LDA run on β-indium monoselenide in P6_3/mmc finished: unit cell volume (8 atoms) = 227.5 Å³, volume per atom = 28.44 Å³
PET-MAD-S 1.6 (machine-learned potential) run on orthorhombic In-Sn compound In7Sn5 in Pmm2 (remark: doubtful: it relaxed to a cell whose proportions differ from the given one's by over 8%) finished: unit cell volume (12 atoms) = 318.2 Å³, volume per atom = 26.52 Å³
GGA-PBEsol run on tetragonal gold indium sulfide AuInS2 in P4_2/m finished: unit cell volume (Z = 2) = 229.0 Å³
r²SCAN run on orthorhombic K2EuWO4(PO4) in Ibca finished: unit cell volume = 1705 Å³, number of atoms in the cell = 104